Calculations on lanthanum copper oxyselenide (102) (P4/nmm) on top of copper(I) iodide (110) (F-43m) with r2SCAN+rVV10 with HSE06 band edges yield a VBO (LaCuOSe relative to CuI) of 0.0502 eV and a CBO (LaCuOSe relative to CuI) of 0.118 eV. With r2SCAN+rVV10, we obtain for zinc silicon arsenide (100) (I-42d) on top of zinc germanium phosphide (100) (I-42d), lattice match 3 (remark: not checked against measurements) a VBO (ZnSiAs2 relative to ZnGeP2) of 0.21 eV and a CBO (ZnSiAs2 relative to ZnGeP2) of 0.14 eV. Calculations on indium monoselenide (0001) (P63/mmc) on top of indium(I) iodide (010) (Cmcm) with r2SCAN+rVV10 with HSE06 band edges yield a VBO (InSe relative to InI) of -0.95 eV and a CBO (InSe relative to InI) of -1.24 eV. Calculations on strontium nitride iodide (0001) (R-3m) on top of molybdenum ditelluride (0001) (P63/mmc) with r2SCAN+rVV10 with HSE06 band edges yield a VBO (Sr2NI relative to MoTe2) of -0.925 eV and a CBO (Sr2NI relative to MoTe2) of 0.666 eV.